Simulation summary

We ran r2SCAN+rVV10 on C₁₄H₁₆N₆NiO₄S₂ in P-1 and found that its convex hull distance ΔE_hull is 182 meV/atom, its cohesive energy is 4.84 eV per atom and its calculated density is 1.72 g/cm³.